When C13H12HgN8 (P-1) is calculated with r²SCAN+rVV10, the computed least direct gap is 2.02 eV and the computed band gap with spin-orbit coupling is 1.96 eV. When the (001) face of Cu₂CdSiS₄ (No. 121) is calculated with DFT-r2SCAN (remark: may be polar), the surface energy is 1.31 J/m². When TiNb₅Ge₃ (No. 146) is calculated with DFT-PBEsol, the lattice constant a is 5.713 Å, the lattice constant c is 16.83 Å, the density is 7.649 g/cm³, the mean distance to the nearest neighbour is 2.602 Å and the mean distance from Nb to its 6 nearest neighbours is 2.700 Å. We ran DFT-r2SCAN on CeTcMnSi₂ (No. 119) and found that its mean Bader charge (Ce) is 1.49 e, its mean Bader charge (Tc) is -0.59 e, its mean Bader charge (Mn) is 0.37 e and its mean Bader charge (Si) is -0.63 e. We ran DFT-r2SCAN on Y₆Al₂SiS₁₄ (No. 143) and found that its vibrational free energy (50 K) is 42 meV/atom, its vibrational free energy (100 K) is 40 meV/atom, its vibrational free energy (200 K) is 26 meV/atom, its vibrational free energy (298 K) is 2 meV/atom, its vibrational free energy (600 K) is -112 meV/atom and its vibrational free energy (1000 K) is -321 meV/atom. When Fr₂TlIn₃Cl₆ (No. 38) is calculated with DFT-PBEsol, the mean electronic relative permittivity is 3.979 and the long-wavelength refractive index (mean over directions) is 1.995. When CuInSn₄ (No. 15) is calculated with DFT-r2SCAN, the volume is 24.8 Å³ per atom. We ran r²SCAN with spin–orbit coupling on C12H17ClO3 (P-1) and found that its valence spin splitting is 0.00 meV, its valence spin splitting coefficient α is 0.00 eV Å, its conduction spin splitting is 0.00 meV and its conduction spin splitting coefficient α is 0.00 eV Å.